Computed values

At the HSE06 hybrid DFT level, a substitutional Nb impurity at the Y site in melt-quenched amorphous YO (atomic ratio Y:O = 40:60) (averaged over sites) (remark: this method failed its lab check; a learned potential made the glass) shows an effective correlation energy U (charge +1) of 0.69 eV and an effective correlation energy U (charge 0) of 0.20 eV.